ReB (P-6m2), (11-20) face | DFT-PBEsol | specific surface energy: 3.91 J/m2
W3Fe3C (Fd-3m), (111) face | DFT-r2SCAN | specific surface energy: 2.62 J/m2
BeSiF6 (R-3), (2-1-13) surface | DFT-r2SCAN | specific surface energy: 0.47 J/m2
RhCoP (P4/nmm), (100) face, film thickness 3.5 Å | SevenNet-l3i5 (machine-learned potential) | specific surface energy: 1.70 J/m2
In3SnO6 (R3), (2-1-13) face | DFT-r2SCAN | specific surface energy: 0.42 J/m2
ErHf2Os3 (P4/mmm), (103) face | DFT-r2SCAN | specific surface energy: 2.63 J/m2
Ba3Ag4Ga4 (Immm), (112) face | DFT-r2SCAN | specific surface energy: 0.61 J/m2
AlTaO4 (aluminum orthotantalate) (Pbcn), (110) face | DFT-r2SCAN | specific surface energy: 1.40 J/m2
Fe2Pd7 (C2/m), (11-3) face | DFT-r2SCAN | specific surface energy: 1.56 J/m2
CsCl-type CuBe, (210) face | DFT-r2SCAN | specific surface energy: 2.17 J/m2
Fe5Sn (C2/m), (010) face, film thickness 8.2 Å | DFT-HSE06 (remark: doubtful: it includes the strain energy of another functional's geometry) | specific surface energy: 1.49 J/m2
GeSb4S7 (P-3m1), (0001) face | r²SCAN+rVV10 | specific surface energy: 0.15 J/m2